## Y₂Ag₅Al₅ (space group Pmmm, #47)
DFT-r2SCAN results
electrons per atom (filled shells, Y 4d): 2.1
band centre from the Fermi level (filled shells, Y 4d): -2.22 eV
electrons per atom (filled shells, Ag 4d): 9.7
band centre from the Fermi level (filled shells, Ag 4d): -5.83 eV
electrons per atom (filled shells, Al 3p): 2.6
band centre from the Fermi level (filled shells, Al 3p): -3.40 eV

## AgSn₂Bi (space group P4/mmm, #123)
r2SCAN+rVV10 results
electrons per atom (filled shells, Bi 6s): 1.9
band centre from the Fermi level (filled shells, Bi 6s): -10.91 eV
electrons per atom (filled shells, Bi 6p): 3.0
band centre from the Fermi level (filled shells, Bi 6p): -2.90 eV

## Li₂ScPaSe₄ (space group P2/m, #10)
DFT-r2SCAN results
electrons per atom (filled shells, Sc 3d): 1.7
electrons per atom (filled shells, Pa 6d): 2.6
electrons per atom (filled shells, Pa 5f): 1.8
band centre from the Fermi level (filled shells, Pa 5f): -1.29 eV
electrons per atom (filled shells, Se 4p): 4.7
band centre from the Fermi level (filled shells, Se 4p): -3.89 eV

## KNaTl₂Cl₈ (space group I4̄, #82)
r2SCAN+rVV10 results
electrons per atom (filled shells, K 3p): 6.0
band centre from the valence band top (filled shells, K 3p): -10.77 eV
electrons per atom (filled shells, Tl 6s): 1.0
band centre from the valence band top (filled shells, Tl 6s): -5.68 eV
electrons per atom (filled shells, Tl 6p): 1.3
electrons per atom (filled shells, Cl 3p): 5.5

## strontium gallium tantalate (space group I4/m, #87)
DFT-r2SCAN results
electrons per atom (filled shells, O 2p): 5.1
band centre from the valence band top (filled shells, O 2p): -2.05 eV

## FrZn₂Br₅ (space group P2₁/m, #11)
r2SCAN+rVV10 results
electrons per atom (filled shells, Zn 3d): 10
band centre from the valence band top (filled shells, Zn 3d): -5.72 eV
electrons per atom (filled shells, Br 4p): 5.6
band centre from the valence band top (filled shells, Br 4p): -1.41 eV

## C₁₂H₆N₄ (space group P2₁/c, #14)
r2SCAN+rVV10 results
electrons per atom (filled shells, C 2p): 2.7
band centre from the valence band top (filled shells, C 2p): -4.68 eV
electrons per atom (filled shells, H 1s): 0.7
band centre from the valence band top (filled shells, H 1s): -5.47 eV
electrons per atom (filled shells, N 2p): 3.5
band centre from the valence band top (filled shells, N 2p): -2.86 eV

## C₁₁H₁₁BrN₂O₂ (space group P2₁, #4)
r2SCAN+rVV10 results
electrons per atom (filled shells, C 2p): 2.8
band centre from the valence band top (filled shells, C 2p): -5.26 eV
electrons per atom (filled shells, H 1s): 0.6
band centre from the valence band top (filled shells, H 1s): -6.12 eV
electrons per atom (filled shells, O 2p): 4.4
band centre from the valence band top (filled shells, O 2p): -4.16 eV

## Pt₈In₂P (space group P4/mmm, #123)
DFT-r2SCAN results
electrons per atom (filled shells, Pt 5d): 9.0
band centre from the Fermi level (filled shells, Pt 5d): -3.27 eV
electrons per atom (filled shells, In 5s): 1.1
band centre from the Fermi level (filled shells, In 5s): -6.60 eV
electrons per atom (filled shells, In 5p): 2.1
band centre from the Fermi level (filled shells, In 5p): -4.68 eV

## LaZr₂Zn₉ (space group R3̄m, #166)
DFT-r2SCAN results
electrons per atom (filled shells, Zn 3d): 10
band centre from the Fermi level (filled shells, Zn 3d): -7.45 eV

## NiZn₂In (space group Cmcm, #63)
DFT-r2SCAN results
electrons per atom (filled shells, In 5p): 2.8
band centre from the Fermi level (filled shells, In 5p): -3.65 eV

## Sr6InRu2O12 (space group C2/m)
DFT-r2SCAN results
electrons per atom (filled shells, O 2p): 5.1
band centre from the Fermi level (filled shells, O 2p): -3.76 eV

## Pd2RhTe6 (space group P-31m)
r2SCAN+rVV10 results
electrons per atom (filled shells, Te 5p): 4.1
band centre from the Fermi level (filled shells, Te 5p): -3.39 eV

## Sc₆Al₂ON (space group Fm3̄m, #225)
DFT-r2SCAN results
electrons per atom (filled shells, N 2p): 4.2
band centre from the Fermi level (filled shells, N 2p): -4.73 eV

## Pd₆Cu₅Ga (space group Cmmm, #65)
DFT-r2SCAN results
electrons per atom (filled shells, Pd 4d): 9.4
band centre from the Fermi level (filled shells, Pd 4d): -2.90 eV
electrons per atom (filled shells, Cu 3d): 9.8
band centre from the Fermi level (filled shells, Cu 3d): -2.14 eV
electrons per atom (filled shells, Ga 4s): 1.2
band centre from the Fermi level (filled shells, Ga 4s): -7.16 eV

## RhVTe₄ (space group Cm, #8)
r2SCAN+rVV10 results
electrons per atom (filled shells, Rh 4d): 8.3
band centre from the Fermi level (filled shells, Rh 4d): -2.93 eV
electrons per atom (filled shells, V 3d): 3.9
band centre from the Fermi level (filled shells, V 3d): -1.59 eV
electrons per atom (filled shells, Te 5s): 1.8
band centre from the Fermi level (filled shells, Te 5s): -11.36 eV